DFT results

1. HgTi₃N₂ in P6₃/mmc: r2SCAN, quasi-harmonic to first order, at constant pressure, with the electrons' part, if any heat capacity at constant pressure at 300 K (r2SCAN) 123.0 J/(mol K)
2. Ba6Ge2Bi in Immm: r2SCAN convex hull distance ΔE_hull 73 meV atom⁻¹, cohesive energy per atom 3.17 eV atom⁻¹, N(EF) 0.26 per eV per atom, γ_band 5.58 mJ/(mol K²), mass per unit volume 5.13 g/cm^3, formation energy per atom including spin-orbit coupling -0.687 eV atom⁻¹
3. a-Hf₀.₅₇La₀.₄₃OxNy (N/(N+O) = 0.28): r2SCAN+rVV10 (remark: a learned potential made the glass) lattice vibrational entropy at 300 K 2.83 k_B per atom, energy of zero-point motion 59.1 meV atom⁻¹
4. Y₂RuGe₂ in P4/mbm: r2SCAN convex hull distance ΔE_hull 60 meV atom⁻¹, cohesive energy per atom 5.28 eV atom⁻¹, N(EF) 0.38 per eV per atom, γ_band 4.50 mJ/(mol K²), mass per unit volume 7.08 g/cm^3